| Compound | Method | Remark | Result |
|---|---|---|---|
| P63/mmc AlTi4N3(0001) on P-3m1 Ba5Ta4O15(0001) | r2SCAN+rVV10 | this method failed a lab check: work of separation | ideal work of separation 1.60 J/m² |
| C222_1 Y3TaO7(010) deposited on P6_3mc GaN(11-20) | r2SCAN+rVV10 | - | ideal work of separation 1.33 J/m²; shortest distance across the interface 1.83 Å; interface dipole -0.26 eV |